{"compound": "Ti4SiP", "space_group": "P4/mcc", "method": "DFT-r2SCAN", "Vzz at the Ti nucleus [×10²¹ V/m²]": 0.99, "EFG asymmetry (Ti)": 0.38, "magnitude of CQ(Ti) [MHz]": 5.92, "highest-frequency Ti NQR line [MHz]": 1.25, "Vzz at the Si nucleus [×10²¹ V/m²]": 3.80, "EFG asymmetry (Si)": 0.00}
{"compound": "Ca2NiPtP2", "space_group": "Pmc21", "method": "DFT-r2SCAN", "Vzz at the Ni nucleus [×10²¹ V/m²]": -4.02, "EFG asymmetry (Ni)": 0.63, "magnitude of CQ(Ni) [MHz]": 15.7, "highest-frequency Ni NQR line [MHz]": 8.37}